BeMgGe<sub>2</sub>P<sub>4</sub> in I-4, tetragonal / r2SCAN (remark: doubtful) / electron effective mass: 0.51 mₑ
ordered SrSe<sub>0.25</sub>Te<sub>0.75</sub> in Cmmm, orthorhombic, +2.4% strain along the [100] axis, no transverse cell relaxation / GLLB-SC (remark: doubtful) / electron effective mass: 0.39 mₑ
Th<sub>2</sub>FeS<sub>5</sub> in C2/c, monoclinic / r2SCAN / electron effective mass: 9.10 mₑ
B<sub>2</sub>CSe in I-42d, tetragonal / LDA / electron effective mass: 0.32 mₑ
Ba2ZrSeS3 in Immm / r2SCAN+rVV10 / electron effective mass: 0.27 mₑ
V<sub>3</sub>Fe<sub>3</sub>NaO<sub>12</sub> in P1, triclinic / r2SCAN+U / electron effective mass: 16.00 mₑ
MgCl<sub>2</sub>·H<sub>2</sub>O in Pnma, orthorhombic / r2SCAN+rVV10 / electron effective mass: 0.40 mₑ
TeSO<sub>4</sub> in C2/c, monoclinic / r2SCAN+rVV10 / electron effective mass: 2.10 mₑ